R-3m Sb(0001) on Fm-3m Au(111) by r²SCAN+rVV10 -> work of separation 1.10 J m-2, shortest interatomic distance across the interface 2.67 angstrom, CPD -0.827 eV